Simulation summary

Li$_2$GeO$_3$ (C2/m, monoclinic) by r2SCAN => unit cell volume 200.9 Å³, number of atoms in the cell 24
sodalite-type Ca$_4$Al$_6$WO$_{16}$ (I-43m, cubic) by vdW-DF2 => unit cell volume (54 atoms) 859.1 Å³
BaTe (Pm-3m, cubic) by r2SCAN => unit cell volume (2 atoms) 76.36 Å³, volume per atom 38.18 Å³
RuCu$_7$ (P4/mmm, tetragonal) by r2SCAN+SOC => unit cell volume 94.45 Å³, number of formula units Z 1, volume per atom 11.81 Å³
double hexagonal close-packed La by HSE06 => unit cell volume 154.6 Å³, number of atoms in the cell 4, volume per atom 38.65 Å³
Hf$_3$ZrPt$_4$Ga$_2$Bi$_2$ (C2, monoclinic) by PET-OMAD-S (machine-learned potential) => unit cell volume 497.8 Å³, number of formula units Z 2
Na$_2$RbAsF$_6$ (Fm-3m, cubic) by LAK => unit cell volume 787.4 Å³, number of atoms in the cell 40
Ag8GeTe6 (P1) by r2SCAN+rVV10 => unit cell volume (15 atoms) 387.9 Å³